[DFT-HSE06] SrAg2S2 (P-3m1) (remark: without LO-TO splitting): highest Γ-point phonon frequency = 252 1/cm
[r2SCAN+rVV10] Pm-3m SmRh(110) on P-3m1 CaZn2P2(0001): smallest cross-interface atomic separation = 2.48 Å, potential step due to the interface dipole = -0.36 eV
[DFT-r2SCAN] GdB12 (Fm-3m): mean Bader charge on gadolinium atoms = 1.73 e, mean Bader charge on boron atoms = -0.14 e
[DFT-HSE06] InAl3AsBi3 (R3m): D(E) averaged from about 0.2 eV below to about 0.2 eV above E_F = 0.035 states/eV per atom
[DFT-HSE06] SrLa2S2H4 (I4/mmm), on the lattice of SrAc2S2H4: calculated band gap = 2.19 eV
[DFT-r2SCAN] brizziite (NaSbO3) (remark: without LO-TO splitting): highest Γ-point phonon frequency = 661 1/cm
[r2SCAN+rVV10] NiTeSe4 (P-1), same cell size and shape as PtTeSe4 (remark: without LO-TO splitting): highest Γ-point phonon frequency = 251 1/cm
[DFT-r2SCAN] Ta2V3Ru (R-3m) (remark: metallic, and in good metals electrons carry most of the heat): bulk-to-shear modulus ratio = 2.49, longitudinal sound velocity = 5.65 km s⁻¹, transverse sound velocity = 2.89 km s⁻¹, average sound speed v_avg = 3.23 km s⁻¹, Debye temperature = 390 K, glass limit of κ_lat = 1.0 W/(m·K)
[DFT-r2SCAN] Mg2HfIr3 (Cmmm), 193Ir Mössbauer spectrum: site-averaged isomer shift δ_IS (rel. to Ir metal) = 0.25 mm/s
[DFT-r2SCAN] Tb3WO6(BO3) (P63): elastic tensor component C11 = 234 GPa, elastic tensor component C12 = 95.1 GPa, elastic tensor component C13 = 89.6 GPa, elastic tensor component C33 = 249 GPa, elastic tensor component C44 = 60.3 GPa
[r2SCAN with HSE06 band edges] DyPS4 (I41/acd), arsenic incorporated on the sulfur sublattice, Wyckoff position 32g (0.09, 0.11, 0.0) (remark: further charges may be stable; 4f levels left out): ε(+3/+1) − E_v = 0.30 eV, E_c − ε(+3/+1) = 2.91 eV, ε(+1/−1) − E_v = 1.65 eV, E_c − ε(+1/−1) = 1.56 eV
[DFT-r2SCAN] amorphous zirconium-titanium-silicon (50 at.% Zr, 19 at.% Ti and 31 at.% Si) (remark: a learned potential made the glass): isochoric specific heat capacity from harmonic phonons at 500 K = 0.381 J/(g K), isochoric specific heat capacity from harmonic phonons at 600 K = 0.384 J/(g K)